Simulation summary

Ga₂InNi₂ (space group P-3m1, No. 164) | r²SCAN | density: 8.17 g/cm3 | decomposition energy ΔEd (compound minus competing phases): 69 meV per atom | atomisation energy per atom: 3.77 eV per atom | total DOS at the Fermi energy: 0.30 per eV per atom